Simulation summary

With HSE06 hybrid DFT, we obtain for a scandium atom occupying a zirconium lattice site (site 2 of 3) in ordered Hf0.5Zr0.5C (P3m1, no. 156) (on 1 of 9 sublattice sites) a density of electronic states g(E) within roughly 0.4 eV on either side of the Fermi level of 0.123 states/eV per atom. Calculations on Sr2Ti6O13 (strontium titanium oxide) (C2/m, no. 12) with r²SCAN+U shifted to the HSE06 gap yield a theoretical absorption onset relative to the band gap of 0.07 eV, a photon energy at which the direct absorption coefficient reaches 10 μm⁻¹ of 1.48 eV and an ideal solar cell efficiency for a 0.5 μm thick absorber with direct absorption only of 30.2 %. Calculations on Cu2GeS3 (copper germanium sulfide) (P31m, no. 157) with r2SCAN meta-GGA yield an electric field gradient V_zz at Ge of -6.98 ×10²¹ V/m², a η_Q(Ge) of 0.00, a Ge NQCC (absolute value) of 33.1 MHz and a frequency of the uppermost Ge NQR line of 5.52 MHz. With r²SCAN+D4, we obtain for zircon-type yttrium orthophosphate a lattice constant a of 6.882 Å and a lattice parameter c of 6.017 Å. Experimentally, YPO4 (I41/amd) has a = 6.885, c = 5.982 Å.